Calculated properties

1. Sr3Ag2Zn4 in C2/m: DFT (r2SCAN) width of the energy range where the principal components of Re ε differ in sign 0.00 eV, mean interband ε″ (800–2500 nm) 28